Calculated properties

triclinic NaH2P3O6F6 (space group No. 1) by r²SCAN+rVV10 → magnetic moment 0.00 μB per atom
AgReO4 (space group I41/a) by HSE06 → magnetic moment 0.00 μB per atom
Ra2WO5 (space group Pna21) by r2SCAN → magnetic moment 0.00 μB per atom
monoclinic Na3TaO4 (space group No. 15) by r²SCAN+rVV10 → magnetic moment 0.00 μB per atom
orthorhombic PdPt2Tl3 (space group No. 65) by r²SCAN+rVV10 → magnetic moment 0.00 μB per atom
monoclinic KHS (space group No. 11) by rev-vdW-DF2 → magnetic moment 0.00 μB per atom
hexagonal Zr2Cu (space group No. 180) by r2SCAN (remark: the magnetic order is undecided) → magnetic moment 0.06 μB per atom
rhombohedral LiY2CuTe4 (space group No. 160) by r2SCAN → magnetic moment 0.00 μB per atom